{"formula": "ZnCoF6", "sg": "R-3", "xc": "r2SCAN+U", "hole effective mass mh* in the (001) plane [m0]": 11, "mh* (∥ c) [m0]": 33}
{"formula": "ordered Mg0.75Hg0.25Br2", "sg": "R-3m", "xc": "r2SCAN+rVV10", "hole effective mass mh* in the (001) plane [m0]": 1.4, "mh* (∥ c) [m0]": 2.2}
{"formula": "C7H5N5", "sg": "P21/m", "xc": "r2SCAN+rVV10", "hole effective mass mh* at 4° from the (100) normal [m0]": 1.9, "m*h,b [m0]": 2.5, "effective hole mass along a direction tilted 4° from the c axis [m0]": 5.9}
{"formula": "K3NpO4(O2)2", "sg": "P21/c", "xc": "r²SCAN", "hole effective mass mh* at 10° from the (100) normal [m0]": 19}